DFT results

a learned potential, on a structure that the potential relaxed and DFT didn't predicts that LiLuTe5 (Cmcm, #63) has a volume by a learned potential, on a structure that it relaxed and DFT didn't of 33.54 Å³ per atom, a formation energy by a learned potential, on a structure that it relaxed and DFT didn't of -0.762 eV per atom and an energy above rivals by a learned potential, on a structure that it relaxed and DFT didn't of 90 meV per atom.

a learned potential, on a structure that the potential relaxed and DFT didn't predicts that LiAlB4C4 (P63mc, #186) has a volume by a learned potential, on a structure that it relaxed and DFT didn't of 9.18 Å³ per atom, a formation energy by a learned potential, on a structure that it relaxed and DFT didn't of -0.192 eV per atom and an energy above rivals by a learned potential, on a structure that it relaxed and DFT didn't of 53 meV per atom.